First-principles data

Task: estimate the rVV10 result for VTe2 (vanadium ditelluride) (space group P-3m1).
Answer: lowest optical phonon at the zone centre (negative if imaginary) 97.76 cm⁻¹